Calculated properties

We ran r2SCAN on AuRh3Zr4 (Imm2) and found that its optical dielectric constant (real part, 633 nm) is 1.2 and its imaginary dielectric function ε2(633 nm) is 22. When AlCr4Mo (F-43m) is calculated with r2SCAN, the optical dielectric constant (real part, 633 nm) is 2.4 and the imaginary dielectric function ε2(633 nm) is 35. When In5Ir (I4/mcm) is calculated with r2SCAN, the optical dielectric constant (real part, 633 nm) is 11 and the imaginary dielectric function ε2(633 nm) is 39. We ran r2SCAN on Ni2LaGeAs (P4/nmm) and found that its optical dielectric constant (real part, 633 nm) is 3.0 and its imaginary dielectric function ε2(633 nm) is 13. We ran r2SCAN on Zn6Zr2Y (P6/mmm) and found that its optical dielectric constant (real part, 633 nm) is -3.9 and its imaginary dielectric function ε2(633 nm) is 14. When Ta3Ru (P4/mmm) is calculated with r2SCAN, the optical dielectric constant (real part, 633 nm) is -1.2 and the imaginary dielectric function ε2(633 nm) is 22. When In4IrRhLa2 (Amm2) is calculated with r2SCAN, the optical dielectric constant (real part, 633 nm) is 5.5 and the imaginary dielectric function ε2(633 nm) is 20. When Rh3V (Pmmn) is calculated with r2SCAN, the optical dielectric constant (real part, 633 nm) is -3.4 and the imaginary dielectric function ε2(633 nm) is 62. We ran r2SCAN on InZn2Sc2 (P4/mbm) and found that its optical dielectric constant (real part, 633 nm) is -3.3 and its imaginary dielectric function ε2(633 nm) is 20. When Au3PdCa (Cmcm) is calculated with r2SCAN, the optical dielectric constant (real part, 633 nm) is -5.0 and the imaginary dielectric function ε2(633 nm) is 16. We ran r2SCAN on In3AgY (I4mm) and found that its optical dielectric constant (real part, 633 nm) is -3.6 and its imaginary dielectric function ε2(633 nm) is 31. We ran r2SCAN on LaFeAl9 (P63/mmc) and found that its optical dielectric constant (real part, 633 nm) is -6.4 and its imaginary dielectric function ε2(633 nm) is 32. We ran r2SCAN on Eu2Zn2As3 (C2/m) and found that its optical dielectric constant (real part, 633 nm) is 12 and its imaginary dielectric function ε2(633 nm) is 6.1. When SnRh4Sr2Ge3 (P-4m2) is calculated with r2SCAN, the optical dielectric constant (real part, 633 nm) is -6.4 and the imaginary dielectric function ε2(633 nm) is 12. When AlZnAg2S4 (I-4) is calculated with r2SCAN, the optical dielectric constant (real part, 633 nm) is 3.2 and the imaginary dielectric function ε2(633 nm) is 1.2. We ran r2SCAN on PtIrHf2 (Cmcm) and found that its optical dielectric constant (real part, 633 nm) is 4.1 and its imaginary dielectric function ε2(633 nm) is 20. We ran r2SCAN+rVV10 on In2Cd2HgBr6 (P2/m) and found that its optical dielectric constant (real part, 633 nm) is 3.8 and its imaginary dielectric function ε2(633 nm) is 0.62. When NiLa2 (Cmcm) is calculated with r2SCAN, the optical dielectric constant (real part, 633 nm) is -7.8 and the imaginary dielectric function ε2(633 nm) is 19. When Ni8Ir (I4/mmm) is calculated with r2SCAN, the optical dielectric constant (real part, 633 nm) is -15 and the imaginary dielectric function ε2(633 nm) is 25. We ran r2SCAN on Au5Zn7 (C2/m) and found that its optical dielectric constant (real part, 633 nm) is -19 and its imaginary dielectric function ε2(633 nm) is 17. We ran r2SCAN on AlZnLa (Ima2) and found that its optical dielectric constant (real part, 633 nm) is -0.41 and its imaginary dielectric function ε2(633 nm) is 25. We ran r2SCAN on Zn7Pt4La3 (C2/m) and found that its optical dielectric constant (real part, 633 nm) is -8.7 and its imaginary dielectric function ε2(633 nm) is 18. When Pd2Rh3 (R-3m) is calculated with r2SCAN, the optical dielectric constant (real part, 633 nm) is -31 and the imaginary dielectric function ε2(633 nm) is 26. When Rh2YB2 (Fddd) is calculated with r2SCAN, the optical dielectric constant (real part, 633 nm) is 6.9 and the imaginary dielectric function ε2(633 nm) is 12.